{"formula": "CoNi₅", "sg": "P4/mmm", "xc": "r2SCAN meta-GGA", "unscreened Drude plasma energy [eV]": 7.01, "smallest eigenvalue of the unscreened plasma frequency tensor [eV]": 6.53, "energy of the lowest-lying plasmon [eV]": 11.79, "plasmonic FOM (−Re ε/Im ε) at 633 nm": 0.53, "solar absorptance αs (opaque) [%]": 27, "light transmittance τv of a 10 nm layer [%]": 17}
{"formula": "Ta3V8Al", "sg": "R3m", "xc": "r2SCAN meta-GGA", "unscreened Drude plasma energy [eV]": 2.73, "smallest eigenvalue of the unscreened plasma frequency tensor [eV]": 2.52, "energy of the lowest-lying plasmon [eV]": 20.20, "solar absorptance αs (opaque) [%]": 38, "light transmittance τv of a 10 nm layer [%]": 14, "bandwidth of hyperbolic dispersion [eV]": 0.00}
{"formula": "GeSbS", "sg": "C2/m", "xc": "r2SCAN+rVV10", "unscreened Drude plasma energy [eV]": 3.70, "smallest eigenvalue of the unscreened plasma frequency tensor [eV]": 1.05, "energy of the lowest-lying plasmon [eV]": 17.04, "solar absorptance αs (opaque) [%]": 56, "light transmittance τv of a 10 nm layer [%]": 47, "bandwidth of hyperbolic dispersion [eV]": 1.73}
{"formula": "AuSn3P", "sg": "P21/m", "xc": "r2SCAN+rVV10", "unscreened Drude plasma energy [eV]": 4.85, "smallest eigenvalue of the unscreened plasma frequency tensor [eV]": 3.78, "energy of the lowest-lying plasmon [eV]": 14.48, "plasmonic FOM (−Re ε/Im ε) at 633 nm": 0.23, "solar absorptance αs (opaque) [%]": 36, "light transmittance τv of a 10 nm layer [%]": 21}
{"formula": "ErRuSi", "sg": "Pnma", "xc": "r2SCAN meta-GGA", "unscreened Drude plasma energy [eV]": 3.03, "smallest eigenvalue of the unscreened plasma frequency tensor [eV]": 2.08, "energy of the lowest-lying plasmon [eV]": 17.89, "solar absorptance αs (opaque) [%]": 49, "light transmittance τv of a 10 nm layer [%]": 27, "bandwidth of hyperbolic dispersion [eV]": 0.00}
{"formula": "Sr₄SbP₂", "sg": "I4̄2d", "xc": "r2SCAN+rVV10", "unscreened Drude plasma energy [eV]": 1.65, "energy of the lowest-lying plasmon [eV]": 12.88, "solar absorptance αs (opaque) [%]": 72, "light transmittance τv of a 10 nm layer [%]": 81, "bandwidth of hyperbolic dispersion [eV]": 0.00, "avg. Im ε_inter for λ from 800 to 2500 nm": 6.7}
{"formula": "alpha-Ta₃P", "xc": "r2SCAN meta-GGA", "unscreened Drude plasma energy [eV]": 2.25, "smallest eigenvalue of the unscreened plasma frequency tensor [eV]": 2.19, "energy of the lowest-lying plasmon [eV]": 22.43, "solar absorptance αs (opaque) [%]": 42, "light transmittance τv of a 10 nm layer [%]": 19, "bandwidth of hyperbolic dispersion [eV]": 0.00}
{"formula": "Sc6Bi2Sb3Te", "sg": "C2/m", "xc": "r2SCAN+rVV10", "unscreened Drude plasma energy [eV]": 3.10, "smallest eigenvalue of the unscreened plasma frequency tensor [eV]": 3.00, "energy of the lowest-lying plasmon [eV]": 15.76, "solar absorptance αs (opaque) [%]": 57, "light transmittance τv of a 10 nm layer [%]": 29, "bandwidth of hyperbolic dispersion [eV]": 0.00}
{"formula": "L11 CoPt", "sg": "R3̄m", "xc": "r2SCAN meta-GGA", "unscreened Drude plasma energy [eV]": 7.01, "smallest eigenvalue of the unscreened plasma frequency tensor [eV]": 5.49, "plasmonic FOM (−Re ε/Im ε) at 633 nm": 0.52, "solar absorptance αs (opaque) [%]": 29, "light transmittance τv of a 10 nm layer [%]": 17, "bandwidth of hyperbolic dispersion [eV]": 0.00}
{"formula": "YNbSi", "sg": "P4/nmm", "xc": "r2SCAN meta-GGA", "unscreened Drude plasma energy [eV]": 3.62, "smallest eigenvalue of the unscreened plasma frequency tensor [eV]": 2.34, "energy of the lowest-lying plasmon [eV]": 16.18, "solar absorptance αs (opaque) [%]": 49, "light transmittance τv of a 10 nm layer [%]": 22, "bandwidth of hyperbolic dispersion [eV]": 0.00}
{"formula": "Zr₂PtAuAl₂", "sg": "P6̄m2", "xc": "r2SCAN meta-GGA", "unscreened Drude plasma energy [eV]": 4.15, "smallest eigenvalue of the unscreened plasma frequency tensor [eV]": 3.63, "energy of the lowest-lying plasmon [eV]": 15.05, "solar absorptance αs (opaque) [%]": 46, "light transmittance τv of a 10 nm layer [%]": 22, "bandwidth of hyperbolic dispersion [eV]": 0.00}
{"formula": "Hf₅Zr₂N₂", "sg": "C2/m", "xc": "r2SCAN meta-GGA", "unscreened Drude plasma energy [eV]": 2.56, "smallest eigenvalue of the unscreened plasma frequency tensor [eV]": 2.23, "plasmonic FOM (−Re ε/Im ε) at 633 nm": 0.07, "solar absorptance αs (opaque) [%]": 43, "light transmittance τv of a 10 nm layer [%]": 26, "avg. Im ε_inter for λ from 800 to 2500 nm": 36}
{"formula": "Y₃Ga₇Al₂", "sg": "Cmmm", "xc": "r2SCAN meta-GGA", "unscreened Drude plasma energy [eV]": 4.27, "smallest eigenvalue of the unscreened plasma frequency tensor [eV]": 3.41, "energy of the lowest-lying plasmon [eV]": 14.15, "plasmonic FOM (−Re ε/Im ε) at 633 nm": 0.09, "solar absorptance αs (opaque) [%]": 35, "light transmittance τv of a 10 nm layer [%]": 15}
{"formula": "LaRh₆SiAs₃", "sg": "P6̄m2", "xc": "r2SCAN meta-GGA", "unscreened Drude plasma energy [eV]": 3.32, "energy of the lowest-lying plasmon [eV]": 17.93, "solar absorptance αs (opaque) [%]": 47, "light transmittance τv of a 10 nm layer [%]": 19, "bandwidth of hyperbolic dispersion [eV]": 0.00, "avg. Im ε_inter for λ from 800 to 2500 nm": 24}
{"formula": "LaYIn₂", "sg": "Fm3̄m", "xc": "r2SCAN meta-GGA", "unscreened Drude plasma energy [eV]": 3.65, "energy of the lowest-lying plasmon [eV]": 10.27, "plasmonic FOM (−Re ε/Im ε) at 633 nm": 0.27, "solar absorptance αs (opaque) [%]": 39, "light transmittance τv of a 10 nm layer [%]": 21, "avg. Im ε_inter for λ from 800 to 2500 nm": 34}
{"formula": "YTe2S", "sg": "Cmcm", "xc": "r2SCAN+rVV10", "unscreened Drude plasma energy [eV]": 6.76, "smallest eigenvalue of the unscreened plasma frequency tensor [eV]": 0.30, "energy of the lowest-lying plasmon [eV]": 16.95, "plasmonic FOM (−Re ε/Im ε) at 633 nm": 1.8, "solar absorptance αs (opaque) [%]": 38}
{"formula": "HfZrPd2", "sg": "Amm2", "xc": "r2SCAN meta-GGA", "unscreened Drude plasma energy [eV]": 3.49, "smallest eigenvalue of the unscreened plasma frequency tensor [eV]": 3.29, "energy of the lowest-lying plasmon [eV]": 12.78, "plasmonic FOM (−Re ε/Im ε) at 633 nm": 0.17, "solar absorptance αs (opaque) [%]": 42, "light transmittance τv of a 10 nm layer [%]": 28}
{"formula": "Pd₂Au₅In₄", "sg": "P2/m", "xc": "r2SCAN meta-GGA", "unscreened Drude plasma energy [eV]": 5.57, "smallest eigenvalue of the unscreened plasma frequency tensor [eV]": 5.11, "energy of the lowest-lying plasmon [eV]": 10.01, "plasmonic FOM (−Re ε/Im ε) at 633 nm": 1.3, "solar absorptance αs (opaque) [%]": 25, "light transmittance τv of a 10 nm layer [%]": 28}
{"formula": "Ba₂IrPdZn₆", "sg": "Fm3̄m", "xc": "r2SCAN meta-GGA", "unscreened Drude plasma energy [eV]": 3.62, "energy of the lowest-lying plasmon [eV]": 10.68, "solar absorptance αs (opaque) [%]": 59, "light transmittance τv of a 10 nm layer [%]": 40, "avg. Im ε_inter for λ from 800 to 2500 nm": 9.2}
{"formula": "SrPdBi₂", "sg": "Cmcm", "xc": "r2SCAN+rVV10", "unscreened Drude plasma energy [eV]": 3.98, "smallest eigenvalue of the unscreened plasma frequency tensor [eV]": 2.39, "energy of the lowest-lying plasmon [eV]": 10.40, "plasmonic FOM (−Re ε/Im ε) at 633 nm": 0.21, "solar absorptance αs (opaque) [%]": 43, "light transmittance τv of a 10 nm layer [%]": 40}
{"formula": "Fe₆NiPt", "sg": "Cmmm", "xc": "r2SCAN meta-GGA", "unscreened Drude plasma energy [eV]": 5.91, "smallest eigenvalue of the unscreened plasma frequency tensor [eV]": 5.71, "energy of the lowest-lying plasmon [eV]": 13.79, "plasmonic FOM (−Re ε/Im ε) at 633 nm": 0.39, "solar absorptance αs (opaque) [%]": 34, "light transmittance τv of a 10 nm layer [%]": 26}
{"formula": "Pd₂Ag₄Au₃", "sg": "C2/m", "xc": "r2SCAN meta-GGA", "unscreened Drude plasma energy [eV]": 6.15, "smallest eigenvalue of the unscreened plasma frequency tensor [eV]": 5.96, "plasmonic FOM (−Re ε/Im ε) at 633 nm": 0.71, "solar absorptance αs (opaque) [%]": 30, "light transmittance τv of a 10 nm layer [%]": 35, "bandwidth of hyperbolic dispersion [eV]": 0.00}
{"formula": "Y2Au4Zn5", "sg": "Fmmm", "xc": "r2SCAN meta-GGA", "unscreened Drude plasma energy [eV]": 2.82, "smallest eigenvalue of the unscreened plasma frequency tensor [eV]": 2.33, "energy of the lowest-lying plasmon [eV]": 11.34, "plasmonic FOM (−Re ε/Im ε) at 633 nm": 0.52, "solar absorptance αs (opaque) [%]": 37, "light transmittance τv of a 10 nm layer [%]": 26}
{"formula": "CaNiCu11", "sg": "C2/m", "xc": "r2SCAN meta-GGA", "unscreened Drude plasma energy [eV]": 5.54, "smallest eigenvalue of the unscreened plasma frequency tensor [eV]": 5.32, "energy of the lowest-lying plasmon [eV]": 8.12, "plasmonic FOM (−Re ε/Im ε) at 633 nm": 0.74, "solar absorptance αs (opaque) [%]": 28, "light transmittance τv of a 10 nm layer [%]": 30}
{"formula": "Ti₂Ni₉Zn", "sg": "P4/mmm", "xc": "r2SCAN meta-GGA", "unscreened Drude plasma energy [eV]": 2.62, "smallest eigenvalue of the unscreened plasma frequency tensor [eV]": 2.27, "energy of the lowest-lying plasmon [eV]": 12.60, "plasmonic FOM (−Re ε/Im ε) at 633 nm": 0.19, "solar absorptance αs (opaque) [%]": 35, "light transmittance τv of a 10 nm layer [%]": 12}
{"formula": "Sc₄Rh₅Ga", "sg": "P4/mmm", "xc": "r2SCAN meta-GGA", "unscreened Drude plasma energy [eV]": 2.71, "smallest eigenvalue of the unscreened plasma frequency tensor [eV]": 2.26, "energy of the lowest-lying plasmon [eV]": 11.35, "plasmonic FOM (−Re ε/Im ε) at 633 nm": 0.23, "solar absorptance αs (opaque) [%]": 43, "light transmittance τv of a 10 nm layer [%]": 39}
{"formula": "YCu₁₀Zn₂", "sg": "Fmmm", "xc": "r2SCAN meta-GGA", "unscreened Drude plasma energy [eV]": 5.40, "smallest eigenvalue of the unscreened plasma frequency tensor [eV]": 4.59, "energy of the lowest-lying plasmon [eV]": 12.25, "plasmonic FOM (−Re ε/Im ε) at 633 nm": 1.3, "solar absorptance αs (opaque) [%]": 25, "light transmittance τv of a 10 nm layer [%]": 32}
{"formula": "Y6Zn5Ga", "sg": "Cmmm", "xc": "r2SCAN meta-GGA", "unscreened Drude plasma energy [eV]": 3.42, "smallest eigenvalue of the unscreened plasma frequency tensor [eV]": 3.29, "energy of the lowest-lying plasmon [eV]": 12.93, "solar absorptance αs (opaque) [%]": 47, "light transmittance τv of a 10 nm layer [%]": 24, "bandwidth of hyperbolic dispersion [eV]": 0.00}
{"formula": "Sc₄AlGeN₂", "sg": "P6̄m2", "xc": "r2SCAN meta-GGA", "unscreened Drude plasma energy [eV]": 3.91, "smallest eigenvalue of the unscreened plasma frequency tensor [eV]": 1.30, "energy of the lowest-lying plasmon [eV]": 13.67, "solar absorptance αs (opaque) [%]": 46, "light transmittance τv of a 10 nm layer [%]": 36, "bandwidth of hyperbolic dispersion [eV]": 0.00}
{"formula": "LaY₂InN", "sg": "P4/mmm", "xc": "r2SCAN meta-GGA", "unscreened Drude plasma energy [eV]": 3.04, "energy of the lowest-lying plasmon [eV]": 0.60, "interband absorption edge [eV]": 0.64, "extent of the optically clear region above the plasmon energy [eV]": 0.04, "solar absorptance αs (opaque) [%]": 50, "light transmittance τv of a 10 nm layer [%]": 28}
{"formula": "SrAu₄Bi", "sg": "F4̄3m", "xc": "r2SCAN meta-GGA", "unscreened Drude plasma energy [eV]": 3.80, "energy of the lowest-lying plasmon [eV]": 9.54, "interband absorption edge [eV]": 0.31, "solar absorptance αs (opaque) [%]": 45, "light transmittance τv of a 10 nm layer [%]": 18, "avg. Im ε_inter for λ from 800 to 2500 nm": 21}
{"formula": "HfNiCu₄", "sg": "F4̄3m", "xc": "r2SCAN meta-GGA", "unscreened Drude plasma energy [eV]": 2.99, "energy of the lowest-lying plasmon [eV]": 8.89, "plasmonic FOM (−Re ε/Im ε) at 633 nm": 0.07, "solar absorptance αs (opaque) [%]": 39, "light transmittance τv of a 10 nm layer [%]": 21, "avg. Im ε_inter for λ from 800 to 2500 nm": 42}